Computed values

DFT-r2SCAN run on Zr7Rh3B16 (R-3m) finished: conventional cell volume (hexagonal axes) = 1636 Å³, number of atoms in the cell = 156
WC run on HfZr2NbO8 (Cm) finished: conventional cell volume = 333.3 Å³, number of atoms in the cell = 24
vdW-DF2 run on cubic inverse perovskite Ba3SnN finished: conventional cell volume (5 atoms) = 182.5 Å³, volume per atom = 36.50 Å³
SevenNet-0 (machine-learned potential) run on TiVO4 (Pmn2_1) finished: conventional cell volume = 126.6 Å³, number of formula units Z = 2